First-principles data

* rhombohedral Eu2OTe in R-3m: MACE-MPA-0 (machine-learned potential) cell volume (hexagonal axes, 12 atoms) 288.0 Å³
* wurtzite BP: rev-vdW-DF2 cell volume (4 atoms) 46.75 Å³
* orthorhombic scandium niobium oxide (ScNbO4) in Pnc2: GGA-PBEsol cell volume 138.5 Å³, number of formula units Z 2
* HfTaPdSb3 in I212121: HSE cell volume (Z = 4) 504.6 Å³
* BiSnO2Br in Fmm2: r²SCAN cell volume (Z = 12) 1192 Å³
* pyrite-type TiO2: HSE cell volume (12 atoms) 113.3 Å³
* trigonal samarium magnesium antimonide (Sm2Mg7Sb7) in P-3m1: r²SCAN cell volume 440.8 Å³, number of atoms in the cell 16
* SnPtTe4 in P2/m: rev-vdW-DF2 cell volume (Z = 1) 167.1 Å³
* monoclinic Ti2Nb2Cr6CoNi in P2/m: HSEsol cell volume 151.5 Å³, number of formula units Z 1
* tetragonal Ag5Cu intermetallic in P4/mmm: r²SCAN cell volume 97.88 Å³, number of formula units Z 1, volume per atom 16.31 Å³
* orthorhombic platinum germanide (Pt4Ge) in Cmmm: r²SCAN cell volume 161.0 Å³, number of atoms in the cell 10
* trigonal CdHgSSe in P3m1: GGA-PBE cell volume 113.5 Å³, number of atoms in the cell 4, volume per atom 28.36 Å³
* monoclinic Cs4Te3S3 in P2_1/m: r2SCAN+rVV10 cell volume (20 atoms) 748.4 Å³, volume per atom 37.42 Å³
* rhombohedral Nb4W2CoPt intermetallic in R-3m: r²SCAN cell volume (hexagonal axes) 392.4 Å³, number of atoms in the cell 24
* Hg2(CN)Cl in P4mm: r2SCAN+rVV10 cell volume 136.2 Å³, number of formula units Z 1
* monoclinic indium scandium aluminum nitride (In4ScAl3N8) in Cm: GGA-PBE cell volume (32 atoms) 437.5 Å³, volume per atom 13.67 Å³